First-principles data

Task: estimate the DFT (PBEsol) result for Mn3Ir (I4/mmm).
Answer: unit cell volume (16 atoms) 182.4 Å³

Task: estimate the DFT (r2SCAN) result for RhPtCu2Al2 (Fmm2).
Answer: conventional cell volume (Z = 4) 342.1 Å³

Task: estimate the BEEF-vdW result for SrSi (R-3m).
Answer: volume of the conventional unit cell (hexagonal axes) 366.9 Å³ and number of formula units Z 6

Q: What does PET-OMAD-S (machine-learned potential) give for Ta3Au (Fm-3m)?
A: The unit cell volume is 276.8 Å³ and the number of formula units Z is 4.